Calculated properties

With PBE+U, we obtain for RbMnPO4 [P21] a net moment of 0.00 μB per formula unit.

With r2SCAN, we obtain for VTi3C3N [I4132, No. 214] a net moment of 0.00 μB per formula unit.

With SCAN, we obtain for GaFe5 [P-3m1, No. 164] (remark: another spin order may be lower) a net magnetic moment per formula unit of 12.88 μB.

Calculations on La3SrSbSe3 [Pm-3m, No. 221] with r2SCAN+rVV10 yield a magnetic moment of 0.00 μB/formula unit.

With r2SCANh, we obtain for W7Sr24PO48 [P-1, No. 2] (remark: the magnetic order is undecided) a magnetic moment of 1.00 μB per formula unit.

Calculations on Nb3Se2 [I4/mmm, No. 139] with optB86b-vdW yield a total spin moment of 0.00 μB per formula unit.

Calculations on CrMn2Ni [Fm-3m] with r2SCAN (remark: doubtful; another spin order may be lower) yield a total magnetic moment of 9.50 μB per formula unit.

With PBEsol, we obtain for Eu2MgZnAl6 [C222] (remark: another spin order may be lower) a total spin moment per formula unit of 13.91 μB.

Calculations on Zn2Cu3La2 [Cmcm, No. 63] with r2SCAN+rVV10 yield a total spin moment of 0.00 μB/formula unit.

With HSE06, we obtain for Zr3VN4 [Pm-3m] (remark: not the ground state) a net magnetic moment of 2.93 μB per formula unit.

With r2SCAN, we obtain for ScLiGeO4 [Pnma, No. 62] a net moment of 0.00 μB/formula unit.

With HSE06, we obtain for PbCuDy [F-43m, No. 216] (remark: another spin order may be lower) a total spin moment of 5.02 μB/formula unit.

With r2SCAN, we obtain for SnLi2Ge [I4/mmm, No. 139] a magnetic moment of 0.00 μB per formula unit.

With r2SCAN, we obtain for Ta2N3Cl [C2/m, No. 12] a net magnetic moment of 0.00 μB/formula unit.

With PBE, we obtain for NbTa2SiB [Cmmm, No. 65] a magnetic moment of 0.00 μB/formula unit.

Calculations on Pt3FeV2Ti6N3 [C2/m, No. 12] with r2SCAN (remark: another spin order may be lower) yield a net moment per formula unit of 5.17 μB.

With r2SCAN, we obtain for Ge4W3N9 [P-6m2, No. 187] a net moment per formula unit of 0.00 μB.

With r2SCAN, we obtain for Ba2SrWO6 [C2/m] a magnetic moment per formula unit of 0.00 μB.

With r2SCAN, we obtain for Ti2HfScN4 [R3m, No. 160] a net magnetic moment per formula unit of 0.00 μB.

Calculations on Pd2Mg2Sr [I4/mmm, No. 139] with r2SCAN yield a total spin moment per formula unit of 0.00 μB.

With r2SCAN+rVV10, we obtain for GaY6Se2S3 [C2/m, No. 12] a magnetic moment of 0.00 μB/formula unit.

Calculations on CoSiF6 [P312, No. 149] with r2SCAN+U yield a magnetic moment per formula unit of 0.00 μB.

Calculations on GaSc3O6 [R-3, No. 148] with r2SCAN+rVV10 yield a net magnetic moment per formula unit of 0.00 μB.

With HSEsol, we obtain for YHS [P63/mmc] a magnetic moment of 0.00 μB per formula unit.